We ran r2SCAN+rVV10 on non-crystalline Si$_{0.81}$B$_{0.19}$O$_{0.45}$N$_{0.97}$ (remark: a learned potential made the glass) and found that its phonon entropy S$_{ph}$ (T = 300 K) is 1.27 k_B per atom and its ZPE is 115 meV per atom. When non-crystalline Ge$_{46}$Te$_{41}$Se$_{13}$ is calculated with r2SCAN+rVV10 (remark: a learned potential made the glass), the phonon entropy S$_{ph}$ (T = 300 K) is 5.36 k_B per atom and the ZPE is 22.0 meV per atom.